| crystal | space group | method | result |
|---|---|---|---|
| ScPd4ZnGa2 | P4/mmm | DFT (r2SCAN) | unit cell volume (8 atoms) 120.5 Å³ |
| LiPbF3 | Amm2 | DFT (r2SCAN) | unit cell volume 122.4 Å³; number of atoms in the cell 10 |
| Ti$_8$C$_2$N$_5$ | Immm, No. 71 | DFT (r2SCAN) | unit cell volume 307.5 Å³; number of atoms in the cell 30; volume per atom 10.25 Å³ |
| Ca2Al2Se5 | P-3m1 | rev-vdW-DF2 | unit cell volume (9 atoms) 233.6 Å³ |
| β-GaO(OH) | - | DFT (r2SCAN) | unit cell volume 63.28 Å³; number of atoms in the cell 8 |
| IrAu$_3$ | I4/mmm, No. 139 | r2SCAN+rVV10 | unit cell volume (Z = 2) 131.0 Å³ |
| NbP | P6$_3$/mmc, No. 194 | PW91 | unit cell volume 65.06 Å³; number of formula units Z 2 |
| ZrGa$_2$Si | P4/mmm, No. 123 | MS-B86bl | unit cell volume (Z = 1) 67.26 Å³ |
| Zn$_2$P$_2$S$_6$ | C2/m, No. 12 | r2SCAN+rVV10 | unit cell volume 395.8 Å³; number of atoms in the cell 20; volume per atom 19.79 Å³ |
| ZrS$_3$ | P2$_1$/m, No. 11 | optB86b-vdW | unit cell volume (8 atoms) 166.0 Å³; volume per atom 20.75 Å³ |
| NaO | Cmce, No. 64 | DFT (r2SCAN) | unit cell volume 203.7 Å³; number of atoms in the cell 16 |
| SrPbZr2O6 | Pmm2 | DFT (LDA) | unit cell volume 139.8 Å³; number of formula units Z 1 |